{"compound": "CrCoNi2", "space_group": "P4/mmm", "method": "PBEsol+DMFT", "coefficient of the T-linear term in the electronic heat capacity [mJ/(mol K²)]": 64.84}
{"compound": "ordered MoPtSe3.5Te0.5", "space_group": "No. 156", "system": "lattice fixed to that of Zr2Pt2Se7Te", "method": "PBEsol+DMFT", "coefficient of the T-linear term in the electronic heat capacity [mJ/(mol K²)]": 16.548}
{"compound": "PdF3", "space_group": "R-3c", "method": "PBEsol+DMFT", "coefficient of the T-linear term in the electronic heat capacity [mJ/(mol K²)]": 13.320}
{"compound": "Mo2VN3", "space_group": "No. 38", "method": "PBEsol+DMFT", "coefficient of the T-linear term in the electronic heat capacity [mJ/(mol K²)]": 8.670}